DFT results

* zinc germanium nitride (010) on a hafnium oxide (010) (Pbca) substrate: r2SCAN+rVV10 work of separation 3.80 J/m², shortest distance across 1.79 Å, interface dipole -0.32 eV
* Ti3AlC(100) on a bismuth oxychloride (001) substrate: r2SCAN+rVV10 (remark: this method failed a lab check: work of separation) work of separation 0.694 J/m²